ScPdP (Pnma, #62)
functional: r2SCAN meta-GGA
E_form: -1.3 eV/atom

LiCaGaF6 (P-31c), electrons
functional: HSE06 + spin-orbit coupling
S (600 K, doping 1e+18 cm⁻³): -516 uV/K
S (600 K, doping 1e+19 cm⁻³): -320 uV/K
S (600 K, doping 1e+20 cm⁻³): -143 uV/K